Simulation summary

CrFeGa2Rh4 [#123]
functional: r2SCAN
PDOS(EF) of chromium 3d orbitals per eV per atom of Cr: 0.86
PDOS(EF) of iron 3d orbitals per eV per atom of Fe: 0.040
PDOS(EF) of rhodium 4d orbitals per eV per atom of Rh: 0.20
PDOS(EF) of gallium 4s orbitals per eV per atom of Ga: 0.006
PDOS(EF) of gallium 4p orbitals per eV per atom of Ga: 0.078